yttrium francisite (YCu3O2(SeO3)2Cl) was studied in r2SCAN, where its elastic stiffness C44 equals 30.5 GPa, its elastic stiffness C55 equals 40.8 GPa and its elastic stiffness C66 equals 31.1 GPa.
Within r2SCAN, triclinic YZr4O9 (P1, #1) is found to have an elastic stiffness C24 of 9.1 GPa, an elastic stiffness C25 of 12.4 GPa, an elastic stiffness C26 of -28.1 GPa, an elastic stiffness C34 of -17.8 GPa, an elastic stiffness C35 of 9.0 GPa and an elastic stiffness C36 of 9.3 GPa.
Within r2SCAN+rVV10, trigonal ordered Mg0.5Hg0.5Te (P3m1, #156) (remark: elastically unstable) is found to have an elastic stiffness C11 of 22.4 GPa, an elastic stiffness C12 of 56.9 GPa, an elastic stiffness C13 of 24.4 GPa, an elastic stiffness C33 of 81.0 GPa, an elastic stiffness C44 of -14.8 GPa and an elastic stiffness C14 of -29.4 GPa.
orthorhombic K2RuONBr5 (Pnma, #62) was studied in r2SCAN+rVV10, where its elastic stiffness C11 equals 24.4 GPa, its elastic stiffness C12 equals 12.1 GPa, its elastic stiffness C13 equals 11.8 GPa, its elastic stiffness C22 equals 38.7 GPa, its elastic stiffness C23 equals 14.0 GPa and its elastic stiffness C33 equals 26.6 GPa.
triclinic FeAl2(PO4)3 (P1, #1) was studied in r2SCAN+U, where its elastic stiffness C24 equals -0.2 GPa, its elastic stiffness C25 equals 0.2 GPa, its elastic stiffness C26 equals -0.1 GPa, its elastic stiffness C34 equals -1.5 GPa, its elastic stiffness C35 equals 0.3 GPa and its elastic stiffness C36 equals 0.5 GPa.
Within r2SCAN, monoclinic La4IrPd (P21/m, #11) (remark: elastically unstable) is found to have an elastic stiffness C11 of 62.5 GPa, an elastic stiffness C12 of 26.7 GPa, an elastic stiffness C13 of 39.2 GPa, an elastic stiffness C22 of 58.0 GPa, an elastic stiffness C23 of 31.6 GPa and an elastic stiffness C33 of 95.5 GPa.
Within r2SCAN+rVV10, monoclinic Lu(OH)2Cl (P21/m, #11) is found to have an elastic stiffness C44 of 29.7 GPa, an elastic stiffness C55 of 23.0 GPa, an elastic stiffness C66 of 57.3 GPa, an elastic stiffness C15 of -16.4 GPa, an elastic stiffness C25 of 9.3 GPa and an elastic stiffness C35 of -3.7 GPa.
Ir2SnSi (Pmmn) was studied in r2SCAN, where its elastic stiffness C11 equals 296 GPa, its elastic stiffness C12 equals 133 GPa, its elastic stiffness C13 equals 162 GPa, its elastic stiffness C22 equals 423 GPa, its elastic stiffness C23 equals 106 GPa and its elastic stiffness C33 equals 258 GPa.
monoclinic Tl3Ba2US6 (C2/m, #12) was studied in r2SCAN+rVV10, where its elastic stiffness C44 equals 16.9 GPa, its elastic stiffness C55 equals 22.7 GPa, its elastic stiffness C66 equals 17.9 GPa, its elastic stiffness C15 equals -6.1 GPa, its elastic stiffness C25 equals 7.0 GPa and its elastic stiffness C35 equals 1.1 GPa.
monoclinic Al3AsTe3 (Cm, #8) was studied in r2SCAN+rVV10 and r2SCAN, where its elastic stiffness C44 equals 30.8 GPa, its elastic stiffness C55 equals 26.3 GPa, its elastic stiffness C66 equals 17.4 GPa, its elastic stiffness C15 equals -2.0 GPa, its elastic stiffness C25 equals 5.7 GPa and its elastic stiffness C35 equals -10.7 GPa.
monoclinic La3Pt4Ge2 (C2/m, #12) was studied in r2SCAN, where its elastic stiffness C44 equals 25.6 GPa, its elastic stiffness C55 equals 37.2 GPa, its elastic stiffness C66 equals 24.0 GPa, its elastic stiffness C15 equals -13.6 GPa, its elastic stiffness C25 equals -28.6 GPa and its elastic stiffness C35 equals -16.0 GPa.
Within r2SCAN+U, monoclinic Co2O(PO4) (C2/c, #15) is found to have an elastic stiffness C44 of 59.7 GPa, an elastic stiffness C55 of 89.9 GPa, an elastic stiffness C66 of 57.3 GPa, an elastic stiffness C15 of -5.5 GPa, an elastic stiffness C25 of -5.7 GPa and an elastic stiffness C35 of -4.0 GPa.
orthorhombic epsilon-gallium oxide was studied in r2SCAN, where its elastic stiffness C11 equals 341 GPa, its elastic stiffness C12 equals 167 GPa, its elastic stiffness C13 equals 139 GPa, its elastic stiffness C22 equals 297 GPa, its elastic stiffness C23 equals 138 GPa and its elastic stiffness C33 equals 302 GPa.
Within r2SCAN, Y6SiP2S3 (C2/m) is found to have an elastic stiffness C46 of -9.1 GPa.
Ti2Co6C (Fm-3m) was studied in r2SCAN, where its elastic stiffness C11 equals 376 GPa, its elastic stiffness C12 equals 178 GPa and its elastic stiffness C44 equals 143 GPa.
Within r2SCAN+rVV10, monoclinic Bi2In4S9 (P21/m, #11) is found to have an elastic stiffness C46 of 0.6 GPa.
Within r2SCAN+U, monoclinic Ag2FeSbO6 (P21/c, #14) is found to have an elastic stiffness C46 of -4.3 GPa.
monoclinic Sr2Cu2S3 (C2/m, #12) was studied in r2SCAN, where its elastic stiffness C11 equals 98.2 GPa, its elastic stiffness C12 equals 14.8 GPa, its elastic stiffness C13 equals 47.6 GPa, its elastic stiffness C22 equals 136 GPa, its elastic stiffness C23 equals 60.0 GPa and its elastic stiffness C33 equals 104 GPa.
MgZn6Ga2 (Immm) was studied in r2SCAN (remark: elastically unstable), where its elastic stiffness C44 equals 5.5 GPa, its elastic stiffness C55 equals 9.2 GPa and its elastic stiffness C66 equals -2.3 GPa.
hexagonal ScMgAg (P-62m, #189) was studied in r2SCAN, where its elastic stiffness C11 equals 93.7 GPa, its elastic stiffness C12 equals 52.6 GPa, its elastic stiffness C13 equals 65.1 GPa, its elastic stiffness C33 equals 70.6 GPa and its elastic stiffness C44 equals 42.0 GPa.
monoclinic La4Ni2N (C2/m, #12) was studied in r2SCAN, where its elastic stiffness C11 equals 62.3 GPa, its elastic stiffness C12 equals 37.2 GPa, its elastic stiffness C13 equals 34.6 GPa, its elastic stiffness C22 equals 81.7 GPa, its elastic stiffness C23 equals 52.8 GPa and its elastic stiffness C33 equals 93.2 GPa.
NiCu3 (Pmmm) was studied in r2SCAN, where its elastic stiffness C11 equals 278 GPa, its elastic stiffness C12 equals 165 GPa, its elastic stiffness C13 equals 97.2 GPa, its elastic stiffness C22 equals 220 GPa, its elastic stiffness C23 equals 159 GPa and its elastic stiffness C33 equals 281 GPa.
Within r2SCAN, tetragonal YSc3Ag4 (P4/mmm, #123) is found to have an elastic stiffness C11 of 113 GPa, an elastic stiffness C12 of 68.2 GPa, an elastic stiffness C13 of 69.2 GPa, an elastic stiffness C33 of 117 GPa, an elastic stiffness C44 of 40.9 GPa and an elastic stiffness C66 of 43.4 GPa.
Within r2SCAN+rVV10, triclinic SrBi5O9 (P1, #1) is found to have an elastic stiffness C44 of 34.0 GPa, an elastic stiffness C55 of 20.9 GPa, an elastic stiffness C66 of 33.9 GPa, an elastic stiffness C14 of 6.0 GPa, an elastic stiffness C15 of -3.7 GPa and an elastic stiffness C16 of -9.9 GPa.